Computed values

HSE06 predicts that a Nb-for-Zr substitution (Nb_Zr) in ZrWO4 (space group I41/amd, no. 141) (1 in 4) (remark: doubtful: the run may have ended in a false, metastable or unconverged electronic or spin state) has a density of states within about 0.4 eV of the Fermi level of 0.352 states/eV per atom.

HSE06 gives InAlPSb (space group Pmmm) (remark: doubtful: it includes the strain energy of another functional's geometry) a formation energy of 0.4 eV/atom.

r2SCAN+rVV10 with HSE06 band edges gives the hexagonal BN(0001)/trigonal CaMg2N2(0001) heterojunction a valence offset (film less substrate) of -2.82 eV and a conduction offset (film less substrate) of -0.612 eV.

r2SCAN predicts that recoil-free γ-ray resonance absorption by iridium-193 in Rb2U3IrO12 (space group R-3m, no. 166) has an isomer shift against Ir metal (Ir) of -0.79 mm/s.

r2SCAN+rVV10 gives C7H4AgNO2S2 (space group P21/c, no. 14) a field gradient Vzz (Ag) of -15.9 ×10²¹ V/m², a field gradient's asymmetry (Ag) of 0.75, a field gradient Vzz (N) of 5.51 ×10²¹ V/m², a field gradient's asymmetry (N) of 0.06, a quadrupole coupling size (N) of 2.72 MHz and a highest NQR line (N) of 2.08 MHz.

r2SCAN gives Ti11Co4In9 (space group Cmmm) a states at the Fermi level per eV per atom of its element (Ti 3d) of 0.70, a states at the Fermi level per eV per atom of its element (Co 3d) of 0.23, a states at the Fermi level per eV per atom of its element (In 5s) of 0.013 and a states at the Fermi level per eV per atom of its element (In 5p) of 0.10.

r2SCAN predicts that Pb2Zn2S3Te (space group Amm2) (at 1 GPa) has a volume of 27 Å³/atom.

r2SCAN+rVV10 with HSE06 band edges predicts that a F-for-Te substitution (F_Te) in Mg2CdTe3 (space group Cc, no. 9) (site 4a at 0.37 0.09 0.12, in the growth that favours it most) has a formation energy with Fermi level in mid gap of 1.71 eV.

r2SCAN+rVV10 gives Cs3RbW2S8 (space group P-3m1, no. 164) a volume of 34 Å³/atom.

rVV10 predicts that Pd2Sn2Se5S (space group Cm) has a hole mass (harmonic mean over directions) of 1.917 m_e, a shear modulus (Hill average) of 12.06 GPa, a Young's modulus (Hill average) of 31.94 GPa, a highest zone-centre vibration of the computed cell of 315.1 cm⁻¹, an energy of mixing from PdSnSe3 and PdSnS3 in the C2/m structure of -3.273 meV/atom and a Poisson's ratio (Hill average) of 0.325.

r2SCAN+U predicts that Cs2TlVF6 (space group R-3m, no. 166) has an energy above hull of 0.0 meV/atom, a density of 5.36 g/cm³ and a formation energy with spin-orbit coupling of -2.929 eV/atom. Experimentally, Cs2TlVF6 (elpasolite, Fm-3m) has a density of 5.38 g/cm³ (powder).

r2SCAN gives Co6ZnAs4 (space group P-6m2) a states at the Fermi level of 0.41 per eV per atom.

r2SCAN+rVV10 gives Pr9Sb5O5 (space group P4/n, no. 85) a colour CIELAB (L*) of 67, a colour CIELAB (a*) of -4, a colour CIELAB (b*) of 3 and a colour CIELAB (C*) of 4.

r2SCAN+D3(BJ) gives Sn2S3Se (space group C2/m, no. 12) a mean distance from Se to its 3 nearest neighbours of 2.682 Å.

r2SCAN gives aluminium niobate (space group Cmmm, no. 65) a hole mass (harmonic mean over directions) of 1.636 m_e.

r2SCAN gives Fe3CuSb8 (space group P2/m, no. 10) a mean Bader charge (Fe) of 0.07 e, a mean Bader charge (Cu) of -0.06 e and a mean Bader charge (Sb) of -0.02 e.

r2SCAN and r2SCAN+rVV10 gives Bi(HSeO3)(SeO3) (space group Cmc21, no. 36) (remark: signs depend on the cell's orientation) an electrons' part of the Pockels coefficient (r33) of -0.96 pm/V, an electrons' part of the Pockels coefficient (r42) of -0.34 pm/V, an electrons' part of the Pockels coefficient (r23) of -0.31 pm/V, an electrons' part of the Pockels coefficient (r13) of -0.15 pm/V and an electrons' part of the Pockels coefficient (r51) of -0.19 pm/V.

r2SCAN+U gives AgFeO3 (space group R-3) a plasma frequency of 1.14 eV, a rms Fermi velocity of 2.11 ×10⁵ m/s, a resistivity times mean free path of 88.0 ×10⁻¹⁶ Ω m², a lowest plasma frequency of 0.90 eV, a highest plasma frequency of 1.24 eV and a resistivity times mean free path along best axis of 75.3 ×10⁻¹⁶ Ω m².

r2SCAN gives TiV5Cr6 (space group Immm, no. 71) a density of 6.43 g/cm³.

LDA predicts that bismuthinite (Bi2S3) (space group Pnma) (-1.6% uniaxial strain along [001]) has a calculated smallest direct gap of 1.112 eV. In experiments on Bi2S3 (Pnma), the smallest direct gap is 1.7 eV (electrodeposited film).

r2SCAN shifted to the HSE06 gap gives CaLuCuSe3 (space group Cmcm) a calculated onset above band gap of 0.77 eV, an onset of direct absorption at 10 per μm of 3.61 eV, a direct absorption at 589 nm of 0.00 per μm and an efficiency of an ideal solar cell 0.5 μm thick by direct absorption of 9.5 %.

r2SCAN predicts that a (10-14) slab of Y2CS (space group R-3m, no. 166) (atoms: as cut) has a surface semilocal ionisation energy of 3.46 eV and a surface semilocal electron affinity of 3.33 eV.

r2SCAN predicts that Ta3Nb4Mo (space group P4/mmm, no. 123) has an absorption of a small sphere in water (400 to 700 nm) of 13 μm²/μm³ and an absorption of a small sphere in water (700 to 1350 nm) of 5.2 μm²/μm³.

r2SCAN+U gives ZnMnO3 (space group R-3) a shear modulus of 63 GPa and a Young's modulus of 171 GPa.